First-principles data

| Formula | Space group | Method | Energy separation from the first inflection point to the first maximum [eV] |
|---|---|---|---|
| Nd2SBr2 | R-3m | r²SCAN | 0.6 |